Formula; Symmetry; Method; Result
B2 iron rhodium; -; DFT-r2SCAN; "elastic constant (C11) 296 GPa; elastic constant (C12) 176 GPa; elastic constant (C44) 110 GPa"
AgTeS2O8; C2/m, no. 12; r2SCAN+rVV10; "elastic constant (C44) 19.5 GPa; elastic constant (C55) 10.5 GPa; elastic constant (C66) 13.5 GPa; elastic constant (C15) 6.9 GPa; elastic constant (C25) 7.2 GPa; elastic constant (C35) -0.2 GPa"
PtB2S4O16; P-1; r2SCAN+rVV10; "elastic constant (C44) 62.9 GPa; elastic constant (C55) 19.5 GPa; elastic constant (C66) 8.5 GPa; elastic constant (C14) -2.6 GPa; elastic constant (C15) -0.2 GPa; elastic constant (C16) -2.4 GPa"
Ba2MgB6O12; R-3, no. 148; DFT-r2SCAN; elastic constant (C15) 4.6 GPa
LaRhPdSbAs; P4/nmm, no. 129; DFT-r2SCAN; "elastic constant (C11) 187 GPa; elastic constant (C12) 79.1 GPa; elastic constant (C13) 92.9 GPa; elastic constant (C33) 183 GPa; elastic constant (C44) 38.7 GPa; elastic constant (C66) 37.5 GPa"
CuPdF6; P-1, no. 2; DFT-r2SCAN; "elastic constant (C44) 5.0 GPa; elastic constant (C55) 30.0 GPa; elastic constant (C66) 22.2 GPa; elastic constant (C14) 6.6 GPa; elastic constant (C15) 5.8 GPa; elastic constant (C16) 2.5 GPa"
Nb2Ni12P7; P-6, no. 174; DFT-r2SCAN; "elastic constant (C11) 330 GPa; elastic constant (C12) 177 GPa; elastic constant (C13) 163 GPa; elastic constant (C33) 307 GPa; elastic constant (C44) 86.9 GPa"
beta-ZnP2; P21/c; DFT-r2SCAN; "elastic constant (C11) 131 GPa; elastic constant (C12) 56.0 GPa; elastic constant (C13) 47.0 GPa; elastic constant (C22) 141 GPa; elastic constant (C23) 25.4 GPa; elastic constant (C33) 152 GPa"
Sr2VO3(PO4); Cm, no. 8; DFT-r2SCAN; "elastic constant (C11) 153 GPa; elastic constant (C12) 43.8 GPa; elastic constant (C13) 54.2 GPa; elastic constant (C22) 97.5 GPa; elastic constant (C23) 59.4 GPa; elastic constant (C33) 91.5 GPa"
Sr12Ti8O27; P-1; r2SCAN+U; "elastic constant (C24) -0.1 GPa; elastic constant (C25) 0.6 GPa; elastic constant (C26) 0.2 GPa; elastic constant (C34) 0.4 GPa; elastic constant (C35) 0.4 GPa; elastic constant (C36) 0.3 GPa"
BaAu2Ge; I-4m2, no. 119; DFT-r2SCAN; "elastic constant (C11) 106 GPa; elastic constant (C12) 26.0 GPa; elastic constant (C13) 41.8 GPa; elastic constant (C33) 106 GPa; elastic constant (C44) 9.7 GPa; elastic constant (C66) 9.1 GPa"
Ag2CuAlO4; P2/m, no. 10; DFT-r2SCAN; "elastic constant (C44) 15.4 GPa; elastic constant (C55) 15.5 GPa; elastic constant (C66) 90.6 GPa; elastic constant (C15) -0.5 GPa; elastic constant (C25) 1.9 GPa; elastic constant (C35) -0.1 GPa"
TaW3; Cmcm, no. 63; DFT-r2SCAN; "elastic constant (C44) 149 GPa; elastic constant (C55) 117 GPa; elastic constant (C66) 117 GPa"
Ca2NiRhO6; C2/m, no. 12; r2SCAN+U; "elastic constant (C44) 45.4 GPa; elastic constant (C55) 70.2 GPa; elastic constant (C66) 22.9 GPa; elastic constant (C15) -7.0 GPa; elastic constant (C25) -11.5 GPa; elastic constant (C35) -21.9 GPa"
CsPrCdSe3; Cmcm; r2SCAN+rVV10; "elastic constant (C11) 60.3 GPa; elastic constant (C12) 15.1 GPa; elastic constant (C13) 12.5 GPa; elastic constant (C22) 30.6 GPa; elastic constant (C23) 9.8 GPa; elastic constant (C33) 73.6 GPa"
SrAgAl; P21/c, no. 14; DFT-r2SCAN; "elastic constant (C44) 21.5 GPa; elastic constant (C55) 24.0 GPa; elastic constant (C66) 19.3 GPa; elastic constant (C15) -3.8 GPa; elastic constant (C25) 3.2 GPa; elastic constant (C35) -5.9 GPa"
Ba2P6O17; P21, no. 4; DFT-r2SCAN; "elastic constant (C44) 14.1 GPa; elastic constant (C55) 22.8 GPa; elastic constant (C66) 19.3 GPa; elastic constant (C15) -5.8 GPa; elastic constant (C25) -3.1 GPa; elastic constant (C35) 0.5 GPa"
Lu(SeO3)F; P21/c, no. 14; DFT-r2SCAN; elastic constant (C46) -2.6 GPa
La2BiTe; I41/amd; r2SCAN+rVV10; "elastic constant (C11) 146 GPa; elastic constant (C12) 12.9 GPa; elastic constant (C13) 13.1 GPa; elastic constant (C33) 143 GPa; elastic constant (C44) 16.8 GPa; elastic constant (C66) 17.3 GPa"
Hf6CrSi2; P-62m, no. 189; DFT-r2SCAN; "elastic constant (C11) 211 GPa; elastic constant (C12) 69.0 GPa; elastic constant (C13) 98.8 GPa; elastic constant (C33) 152 GPa; elastic constant (C44) 96.7 GPa"
YScWO6; P-31c, no. 163; DFT-r2SCAN; "elastic constant (C11) 303 GPa; elastic constant (C12) 139 GPa; elastic constant (C13) 104 GPa; elastic constant (C33) 177 GPa; elastic constant (C44) 80.9 GPa; elastic constant (C15) 18.9 GPa"
Sc3Ir2Sn3; P-62m; DFT-r2SCAN; "elastic constant (C11) 196 GPa; elastic constant (C12) 88.7 GPa; elastic constant (C13) 72.5 GPa; elastic constant (C33) 158 GPa; elastic constant (C44) 72.7 GPa"
Hf2CAs; P63/mmc, no. 194; DFT-r2SCAN; "elastic constant (C11) 300 GPa; elastic constant (C12) 95.6 GPa; elastic constant (C13) 124 GPa; elastic constant (C33) 351 GPa; elastic constant (C44) 155 GPa"
CaCoP2O7; P-1, no. 2; r2SCAN+U; "elastic constant (C11) 78.3 GPa; elastic constant (C12) 69.2 GPa; elastic constant (C13) 51.8 GPa; elastic constant (C22) 162 GPa; elastic constant (C23) 52.4 GPa; elastic constant (C33) 190 GPa"
Ru2PtAl3; P4/mmm; DFT-r2SCAN; "elastic constant (C11) 330 GPa; elastic constant (C12) 174 GPa; elastic constant (C13) 140 GPa; elastic constant (C33) 384 GPa; elastic constant (C44) 112 GPa; elastic constant (C66) 132 GPa"
VNi5Zn4; P4/mmm, no. 123; DFT-r2SCAN; "elastic constant (C11) 284 GPa; elastic constant (C12) 95.9 GPa; elastic constant (C13) 160 GPa; elastic constant (C33) 220 GPa; elastic constant (C44) 123 GPa; elastic constant (C66) 58.3 GPa"
Na2Mg2FeH8; Pbam, no. 55; DFT-r2SCAN; "elastic constant (C44) 47.0 GPa; elastic constant (C55) 27.8 GPa; elastic constant (C66) 27.9 GPa"
AgSe2; Pnnm, no. 58; DFT-r2SCAN; "elastic constant (C44) 12.6 GPa; elastic constant (C55) 15.5 GPa; elastic constant (C66) 24.2 GPa"
Ti7As2S2; Imm2, no. 44; DFT-r2SCAN; "elastic constant (C11) 236 GPa; elastic constant (C12) 114 GPa; elastic constant (C13) 102 GPa; elastic constant (C22) 233 GPa; elastic constant (C23) 89.9 GPa; elastic constant (C33) 266 GPa"
Sr2RhIrN2; Pmmm, no. 47; DFT-r2SCAN; "elastic constant (C44) 35.1 GPa; elastic constant (C55) 34.3 GPa; elastic constant (C66) 27.1 GPa"
NpAsS; P21/m; DFT-r2SCAN; elastic constant (C46) 1.1 GPa
ZnIn4P4S; R3m, no. 160; r2SCAN+rVV10 and r2SCAN; "elastic constant (C11) 122 GPa; elastic constant (C12) 48.9 GPa; elastic constant (C13) 40.9 GPa; elastic constant (C33) 130 GPa; elastic constant (C44) 28.3 GPa; elastic constant (C14) -10.9 GPa"